Calculated properties

collinsite (Ca2Mg(PO4)2·2H2O), free holes by r2SCAN with spin–orbit coupling => S (900 K, doping 1e+18 cm⁻³) 812 μV/K, S (900 K, doping 1e+19 cm⁻³) 614 μV/K, S (900 K, doping 1e+20 cm⁻³) 416 μV/K, S (900 K, doping 1e+21 cm⁻³) 224 μV/K
In3Al2AsSb4 (R3m), -0.5% biaxial strain in the (0001) plane by BEEF-vdW (remark: without LO-TO splitting) => highest phonon wavenumber at q = 0 (without LO–TO splitting) 334 cm^-1
Y3InO (P63/mmc), neutral In vacancy, 30-atom cell by r2SCAN => density of states within about 0.4 eV of the Fermi energy 0.945 states/eV per atom
RbBaNbS4 (P21/m, no. 11) by r2SCAN+rVV10 => rubidium electric field gradient (Vzz) 1.08 ×10²¹ V/m², ηQ(Rb) 0.59, abs(CQ) for Rb 3.49 MHz, highest Rb NQR frequency 1.84 MHz, barium electric field gradient (Vzz) -5.56 ×10²¹ V/m², ηQ(Ba) 0.94
C2H8ClNS (P21/c, no. 14) by r2SCAN => r²SCAN bandgap excluding SOC 5.16 eV
C2H6N4O4PRb (Fdd2, no. 43) by r2SCAN => NLO coefficient d_powder 0.82 pm/V, maximum SHG coefficient d for parallel pump and harmonic polarizations 1.23 pm/V, Miller's rule coefficient Δ 0.220 pm/V
SrPdAgAs2 (100) surface (P4/nmm, no. 129), 4.4 Å thick layer by PBEsol => work function φ 3.88 eV
NaPbTi2O6 (C2/c, no. 15) by r2SCAN => bare plasma frequency ωpl 0.71 eV, r.m.s. Fermi speed 1.45 ×10⁵ m/s, product of electrical resistivity ρ and carrier mean free path λ 152 ×10⁻¹⁶ Ω m², minimum plasma energy ħω_p 0.16 eV, ωp,max 1.20 eV, electrical resistivity times electron mean free path (ρ·λ) for transport along the best axis 54.8 ×10⁻¹⁶ Ω m²
K2Np(BO3)2 (R-3m, no. 166) by r2SCAN => E_hull 25 meV per atom, cohesive energy per atom 6.00 eV per atom, crystal density 4.64 g/cc, energy of formation including the spin-orbit interaction -2.776 eV per atom
La2Ag3AuAl4 (P-4m2, no. 115) by r2SCAN => bare plasma frequency ωpl 4.68 eV, r.m.s. Fermi speed 5.54 ×10⁵ m/s, product of electrical resistivity ρ and carrier mean free path λ 13.4 ×10⁻¹⁶ Ω m², minimum plasma energy ħω_p 3.73 eV, ωp,max 5.09 eV, electrical resistivity times electron mean free path (ρ·λ) for transport along the best axis 11.4 ×10⁻¹⁶ Ω m²
HfZn2 on ZnO(10-10) by r2SCAN => interfacial energy -0.30 J/m^2
amorphous Ge24Si36Te40 by r2SCAN+rVV10 (remark: a learned potential made the glass; this method failed its lab check; its conductivities tend to be low) => thermal conductivity (Allen-Feldman, 100 K) 0.142 W m-1 K-1, thermal conductivity (Allen-Feldman, 150 K) 0.153 W m-1 K-1, thermal conductivity (Allen-Feldman, 200 K) 0.159 W m-1 K-1, thermal conductivity (Allen-Feldman, 250 K) 0.161 W m-1 K-1, thermal conductivity (Allen-Feldman, 400 K) 0.165 W m-1 K-1, thermal conductivity (Allen-Feldman, 500 K) 0.166 W m-1 K-1